## Sr6Si2NF (space group Fm-3m), holes
r²SCAN with spin–orbit coupling results
remark: The undoped crystal's own electrons and holes change the coefficient by 10 μV/K or more up to 10¹⁹ per cm³ at 600 K and up to 10¹⁹ at 900 K, and the second set's often at heavier doping and lower temperature too. Those values hang on the gap, and on giving electrons and holes the same relaxation time. r2SCAN usually makes a gap too narrow. HSE06 gives these bands a gap of 0.38 eV
S (900 K, doping 1e+18 cm⁻³): 70 μV K⁻¹
S (900 K, doping 1e+19 cm⁻³): 158 μV K⁻¹
S (900 K, doping 1e+20 cm⁻³): 159 μV K⁻¹
S (900 K, doping 1e+21 cm⁻³): 62 μV K⁻¹